Computed values

Formula; Symmetry; System; Method; Remark; Result
ordered Y3AuSe1.5S0.5; No. 12; -; r2SCAN; -; "nearest-neighbour Y–Se distance 2.80 Å; nearest-neighbour Y–S distance 2.83 Å; nearest-neighbour Y–Au distance 2.89 Å"
C12H12O2; P21/c; -; HSE06; -; "calculated lowest direct bandgap 3.50 eV; calculated fundamental gap including spin–orbit effects 3.46 eV"
LaCo2AsN; No. 63; paired As-on-Co and Co-on-As antisites, charge: 0; r2SCAN; ends as another defect, in which an exchanged atom lies far from the site that it was given; close anti-site pair energy 2.46 eV
FeRhAu; Cmcm; -; r2SCAN; -; "Fe magnetic moment 3.32 μ_B; Rh magnetic moment 0.85 μ_B; Au magnetic moment 0.08 μ_B"
Mg4Ag3In2; C2/m; -; r2SCAN; -; "Vzz(In) -0.55 ×10²¹ V/m²; EFG asymmetry parameter η at the In site 0.71; In quadrupolar coupling magnitude 10.3 MHz; highest zero-field quadrupole resonance frequency of the In nuclei 1.65 MHz"
Ba3ZnIrO6; C2/c; -; r2SCAN; -; "avg. Bader charge (Ba) 1.54 e; avg. Bader charge (Zn) 1.24 e; avg. Bader charge (Ir) 1.62 e; avg. Bader charge (O) -1.25 e"
Mg3Y3RhAgAu; No. 174; -; PET-MAD-S 1.6 (machine-learned potential); -; heat of formation -0.58 eV atom⁻¹
c-boron arsenide; -; As 3d XPS peak, reference: arsenic, in space group 166; r2SCAN; -; "binding energy relative to the valence band maximum 41.57 eV; core-level shift -0.13 eV; initial-state term of the binding energy shift ΔEB -0.81 eV; final-state relaxation component of ΔBE 0.68 eV"
delafossite LaCuO2; -; -; B3LYP; the highest polar mode's; zone-center transverse-optic mode frequency ωTO 588 1/cm
CdMoTeO6; P-421m; -; r2SCAN+rVV10; -; "Vzz(Te) -50.7 ×10²¹ V/m²; EFG asymmetry parameter η at the Te site 0.67"
Cu2BeSiS4; I-42m; Si vacancy; r2SCAN with HSE06 band edges; further charges may be stable; "0–0 transition energy for hole capture starting from charge state -2 1.39 eV; lattice reorganization energy λ (h⁺ capture, initial q = -2) 0.14 eV; free-to-bound emission peak (radiative hole capture, initial q = -2) 1.25 eV; free-to-bound emission linewidth at room temperature (hole capture in charge state -2) 0.20 eV"
RbY2CuS4; No. 63; -; r2SCAN + SOC; The undoped crystal's own electrons and holes change the coefficient by 10 μV/K or more up to 10¹⁸ per cm³ at 900 K, and the second set's often at heavier doping and lower temperature too. Those values hang on the gap, and on giving electrons and holes the same relaxation time. r2SCAN usually makes a gap too narrow; "intrinsic σ/τ at 600 K 5.2e-05 ×10¹⁸ per Ω m s; intrinsic σ/τ at 900 K 0.0052 ×10¹⁸ per Ω m s"
langbeinite-type Ba2Zr2Si3O12; -; -; r2SCAN; -; bulk modulus 73.6 GPa
K3LiPu2O9; No. 164; -; r2SCAN; -; "E_hull 44 meV/atom; cohesive energy per atom 4.72 eV atom⁻¹; mass density 5.79 g/cm3; ΔEf with SOC -2.383 eV atom⁻¹"
CsCu2PtCl8; No. 148; -; r2SCAN+U+rVV10; -; "3p-projected electron count per Cl site in the occupied bands 5.4; Cl 3p-band center vs. EF (occupied states) -2.91 eV"
ScGe3Te6; P-1; temperature: 600, bands: hse06, carriers: holes, doping: 19; r2SCAN's bands fitted to HSE06's (with spin-orbit coupling); -; HSE06+SOC band gap of the bands used 0.85 eV
V8Os; I4/mmm; -; r2SCAN; -; "colour parameter L* 80; redness (a*) -1; CIELAB b* 2; CIELAB chroma 3"
Zr3Nb2Ga3; P63/mcm; -; r2SCAN; -; calculated bandgap energy 0.00 eV
BaAg2SiTe2S2; No. 5; -; r2SCAN+rVV10 shifted to the HSE06 gap; -; "calculated energy difference ΔE (absorption onset minus band gap) 0.87 eV; direct optical absorption onset E_onset at 10 μm⁻¹ 2.96 eV; α_direct at λ = 589 nm 0.27 per μm; photovoltaic efficiency limit of a 0.5 μm film from direct optical transitions 11.2 %"
RaVOF4; No. 43; -; r2SCAN+U; -; "Vzz(O) -2.00 ×10²¹ V/m²; EFG asymmetry parameter η at the O site 0.40; O quadrupolar coupling magnitude 1.24 MHz; highest zero-field quadrupole resonance frequency of the O nuclei 0.360 MHz"
ordered Hf0.25Zr0.75O2; No. 2; (112) surface, terminated by 2 O over 2 O and 2 O; r2SCAN; -; "E − E_VBM of occupied surface states 0.33 eV; mean in-plane tensile surface stress 3.1 N/m"
Li4PbCu3F12; Im-3; -; r2SCAN; -; saturation magnetic polarisation Js 0.17 T
K2SrV4O12; P4/nbm; -; r2SCAN; -; "Vzz(K) 1.33 ×10²¹ V/m²; EFG asymmetry parameter η at the K site 0.18; K quadrupolar coupling magnitude 1.95 MHz; highest zero-field quadrupole resonance frequency of the K nuclei 0.978 MHz; Vzz(Sr) 1.07 ×10²¹ V/m²; EFG asymmetry parameter η at the Sr site 0.00"
Fe2Rh3Pt2; No. 65; -; r2SCAN; -; "colour parameter L* 88; redness (a*) 1; CIELAB b* 0.00; CIELAB chroma 1"
Ca4FeNi2C5; No. 12; (001)-plane biaxial strain: -1.5%; r2SCAN; not the ground state; "density of states within about 0.4 eV of the Fermi energy 0.292 states/eV per atom; spin polarisation of the electronic states near the Fermi level -38.61 %; largest local spin magnetic moment μ_spin 2.219 μ_B"
MgYCuAsP; No. 156; m/n superlattice, m = 1, n = 1; MS-B86bl; -; hole effective mass mh* harmonically averaged over directions 0.294 m0
Cs6SrI8; No. 148; -; r2SCAN+rVV10; -; "E_hull 31 meV/atom; cohesive energy per atom 3.02 eV atom⁻¹; mass density 4.02 g/cm3; ΔEf with SOC -1.793 eV atom⁻¹"
C12H18Cl3NO2Si2Ti; No. 2; -; r2SCAN+rVV10; -; "Vzz(N) 1.73 ×10²¹ V/m²; EFG asymmetry parameter η at the N site 0.58; N quadrupolar coupling magnitude 0.855 MHz; highest zero-field quadrupole resonance frequency of the N nuclei 0.764 MHz; Vzz(Ti) 5.67 ×10²¹ V/m²; EFG asymmetry parameter η at the Ti site 0.92"
Fr2MoAuI6; No. 225; -; HSE06; -; "mass density 6.167 g/cm3; average nearest-neighbor distance 3.118 Å; a-axis length 11.73 Å; average nearest-neighbor distance at the 6-coordinate Au site 3.033 Å"
Nb5Si3 on Si(001), with segregated Sc; -; -; r2SCAN; -; energy per unit interface area 1.08 J/m²
sodium zinc phosphate; No. 14; promethium-on-sodium substitution; r2SCAN with HSE06 band edges; "further charges may be stable; 4f levels left out"; "(+2/0) thermodynamic transition level above the valence band edge 4.45 eV; (+2/0) thermodynamic transition level below the conduction band edge 1.42 eV"
TiRu2; Cmmm; -; PBEsol; -; calculated bandgap energy 0.00 eV